Calculated properties

MoWSe6 in C2/m by GAM => cell volume V (32 atoms) 752.3 Å³
BaSrVO4 in Cmcm by r²SCAN+U => volume of the conventional unit cell 401.0 Å³, number of formula units Z 4
Ta-Sn compound TaSn in I4/mmm, No. 139 by r²SCAN => unit cell volume 179.3 Å³, number of atoms in the cell 8
Rb2RuAs2 in Ibam by r²SCAN => conventional cell volume 638.0 Å³, number of formula units Z 4
lithium thallium bismuth antimonide Li4Tl2BiSb in P4/mmm, No. 123 by GGA-PBE => cell volume V (Z = 1) 181.1 Å³
manganese iron silicide MnFe2Si in Fm-3m, No. 225 by GGA-PBEsol => unit-cell volume (Z = 4) 168.2 Å³
PbBeGeO4 in Cm, No. 8 by r²SCAN => unit cell volume 189.4 Å³, number of formula units Z 2
B3 beryllium selenide by PET-OMAD-S (machine-learned potential) => volume of the unit cell 135.1 Å³, number of atoms in the cell 8
Ge4SSe3 in P4/mmm, No. 123 by PET-OMAD-S (machine-learned potential) => volume of the unit cell (8 atoms) 167.2 Å³, volume per atom 20.90 Å³
tin dioxide in Ama2, No. 40 by PBEsol+D3(BJ) => unit cell volume (Z = 8) 491.4 Å³
sodium bromate in P2_13, No. 198 by r²SCAN => unit cell volume (20 atoms) 295.4 Å³
MoSi2-type Hf2Cu in I4/mmm, No. 139 by r²SCAN => conventional cell volume (Z = 2) 111.2 Å³
Ba2SrZr3O9 in Cmmm by rigid-ion Morse (force field) => conventional cell volume 439.3 Å³, number of formula units Z 2, volume per atom 14.64 Å³
Y3Ga2Al3N8 in Pm by r²SCAN => unit cell volume 211.1 Å³, number of atoms in the cell 16
Al5AsSe4 in Immm by HSE06 => cell volume V (20 atoms) 388.1 Å³
barium calcium sulfide BaCaS2 in P4/n, No. 85 by r²SCAN => volume of the unit cell (80 atoms) 2270 Å³
cesium calcium iodide Cs2CaI4 in I4/mmm, No. 139 by HSE06 => cell volume V 735.5 Å³, number of formula units Z 2, volume per atom 52.53 Å³
Sc-Hf-Nb compound ScHf2Nb in Pmm2, No. 25 by GGA-PBE => unit cell volume (Z = 1) 86.23 Å³
lead niobium tin oxide Pb2NbSnO6 in I4/m, No. 87 by r²SCAN => unit cell volume (Z = 2) 272.7 Å³
Cd3HgS2SeTe in Amm2 by r²SCAN => volume of the unit cell 460.6 Å³, number of atoms in the cell 16
Nb-Ru-Pt-Cu compound NbRuPtCu in Pmmm, No. 47 by r²SCAN => unit-cell volume 57.56 Å³, number of atoms in the cell 4, volume per atom 14.39 Å³
In2TeSe in Cm by rVV10 (remark: doubtful: it relaxed to a cell whose proportions differ from the given one's by over 8%) => conventional cell volume 248.4 Å³, number of formula units Z 2
Pb4SnSTe2Se2 in C2/m by r²SCAN => volume of the unit cell 613.7 Å³, number of formula units Z 2
Tl4CdHgSi2S8 in P-42m, No. 111 by GGA-PBEsol => volume of the unit cell 379.4 Å³, number of formula units Z 1, volume per atom 23.71 Å³
CsCuFe2Se3S in Imm2 by r²SCAN => volume of the conventional unit cell (Z = 2) 386.7 Å³, volume per atom 24.17 Å³
In2O6BrCl in R3m, No. 160 by MACE-MPA-0 (machine-learned potential) => cell volume (hexagonal axes) 531.6 Å³, number of formula units Z 3
SnZrO3 in Pm-3m by GGA-PBEsol => volume of the conventional unit cell (5 atoms) 70.33 Å³
rhodium aluminum silicide RhAl6Si2 in P-62m, No. 189 by r²SCAN => unit cell volume 142.0 Å³, number of formula units Z 1
rubidium lithium fluoride RbLiF2 in C2/c, No. 15 by r²SCAN => volume of the conventional unit cell (32 atoms) 499.8 Å³, volume per atom 15.62 Å³
MgSiSb2 in Pna21 by GGA-PBE => volume of the unit cell (16 atoms) 496.2 Å³
Ni2SeTe2 in P-1, No. 2 by r²SCAN => unit cell volume 206.1 Å³, number of formula units Z 2, volume per atom 20.61 Å³
W-Ru-Ir-Rh compound WRuIrRh in F222, No. 22 by r²SCAN => unit cell volume (Z = 4) 227.4 Å³, volume per atom 14.21 Å³